Sc$_2$AgGa$_2$ in P4/mbm, no. 127 / r²SCAN / ε$_2$ at 0.5 eV excluding the intraband (Drude) term: 49 / ε$_2$ at 0.75 eV excluding the intraband (Drude) term: 35 / ε$_2$ at 1 eV excluding the intraband (Drude) term: 39 / ε$_2$ at 1.25 eV excluding the intraband (Drude) term: 23 / ε$_2$ at 1.5 eV excluding the intraband (Drude) term: 17 / ε$_2$ at 2 eV excluding the intraband (Drude) term: 18
ordered Ti$_2$In$_{0.5}$Ga$_{2.5}$ in P4/m, no. 83 / r²SCAN / ε$_2$ at 3 eV excluding the intraband (Drude) term: 15 / ε$_2$ at 5 eV excluding the intraband (Drude) term: 19
BiNiTe in P3m1 / r2SCAN+rVV10 / ε$_2$ at 3 eV excluding the intraband (Drude) term: 10 / ε$_2$ at 5 eV excluding the intraband (Drude) term: 6.9
La$_8$CoIr$_2$ in C2/m, no. 12 / r²SCAN / ε$_2$ at 0.5 eV excluding the intraband (Drude) term: 83 / ε$_2$ at 0.75 eV excluding the intraband (Drude) term: 49 / ε$_2$ at 1 eV excluding the intraband (Drude) term: 39 / ε$_2$ at 1.25 eV excluding the intraband (Drude) term: 33 / ε$_2$ at 1.5 eV excluding the intraband (Drude) term: 28 / ε$_2$ at 2 eV excluding the intraband (Drude) term: 19
MgZn$_{14}$Ga in Amm2, no. 38 / r²SCAN / ε$_2$ at 3 eV excluding the intraband (Drude) term: 9.9 / ε$_2$ at 5 eV excluding the intraband (Drude) term: 1.5
ordered Ta$_{1.5}$Nb$_{1.5}$Ru in Immm, no. 71 / r²SCAN / ε$_2$ at 3 eV excluding the intraband (Drude) term: 20 / ε$_2$ at 5 eV excluding the intraband (Drude) term: 15
NdZn$_2$ in Imma, no. 74 / r²SCAN / ε$_2$ at 3 eV excluding the intraband (Drude) term: 11 / ε$_2$ at 5 eV excluding the intraband (Drude) term: 7.3
CoNiZn$_2$ in P4/mmm, no. 123 / r²SCAN / ε$_2$ at 0.5 eV excluding the intraband (Drude) term: 32 / ε$_2$ at 0.75 eV excluding the intraband (Drude) term: 28 / ε$_2$ at 1 eV excluding the intraband (Drude) term: 25 / ε$_2$ at 1.25 eV excluding the intraband (Drude) term: 21 / ε$_2$ at 1.5 eV excluding the intraband (Drude) term: 19 / ε$_2$ at 2 eV excluding the intraband (Drude) term: 18
Ca$_3$GaGe$_3$ in Imm2, no. 44 / r²SCAN / ε$_2$ at 0.5 eV excluding the intraband (Drude) term: 17 / ε$_2$ at 0.75 eV excluding the intraband (Drude) term: 19 / ε$_2$ at 1 eV excluding the intraband (Drude) term: 16 / ε$_2$ at 1.25 eV excluding the intraband (Drude) term: 12 / ε$_2$ at 1.5 eV excluding the intraband (Drude) term: 11 / ε$_2$ at 2 eV excluding the intraband (Drude) term: 7.9
Mn$_2$Pt$_2$O$_7$ in Fd$\bar{3}$m, no. 227 / r2SCAN+U / ε$_2$ at 3 eV excluding the intraband (Drude) term: 1.2 / ε$_2$ at 5 eV excluding the intraband (Drude) term: 8.7
A-site-ordered perovskite SrCu$_3$Ru$_4$O$_{12}$ / r²SCAN / ε$_2$ at 3 eV excluding the intraband (Drude) term: 5.3 / ε$_2$ at 5 eV excluding the intraband (Drude) term: 5.6
FrHgAs in P63/mmc / r2SCAN+rVV10 / ε$_2$ at 0.5 eV excluding the intraband (Drude) term: 10 / ε$_2$ at 0.75 eV excluding the intraband (Drude) term: 7.2 / ε$_2$ at 1 eV excluding the intraband (Drude) term: 6.9 / ε$_2$ at 1.25 eV excluding the intraband (Drude) term: 6.3 / ε$_2$ at 1.5 eV excluding the intraband (Drude) term: 6.5 / ε$_2$ at 2 eV excluding the intraband (Drude) term: 6.3